When Ni$_2$PCl (P3m1, #156) is calculated with PET-OMat-S (machine-learned potential), the conventional cell volume is 63.51 Å³ and the number of formula units Z is 1.
When ScInN2 (P4/mmm) is calculated with LAK, the conventional cell volume (4 atoms) is 49.51 Å³.
We ran DFT-r2SCAN on KSr$_2$ThRhZn$_3$ (P3m1, #156) and found that its conventional cell volume (8 atoms) is 268.7 Å³.
When HgCd$_6$Te$_7$ (I$\bar{4}$m2, #119) is calculated with DFT-PBEsol, the conventional cell volume is 961.3 Å³ and the number of atoms in the cell is 28.
We ran DFT-r2SCAN on Pb$_2$B$_2$O$_5$ (P1, #1) and found that its conventional cell volume (Z = 3) is 365.0 Å³ and its volume per atom is 13.52 Å³.
When LaRh$_2$B$_2$O (I4/mmm, #139) is calculated with r2SCAN+D3(BJ)-ATM, the conventional cell volume (Z = 2) is 151.1 Å³.
When In$_2$Ga$_3$N$_3$Sb$_2$ (R3m, #160) is calculated with DFT-PBEsol, the conventional cell volume (hexagonal axes) is 540.7 Å³, the number of atoms in the cell is 30 and the volume per atom is 18.02 Å³.
When AlCu (C2/m, #12) is calculated with DFT-r2SCAN, the conventional cell volume is 211.1 Å³ and the number of atoms in the cell is 16.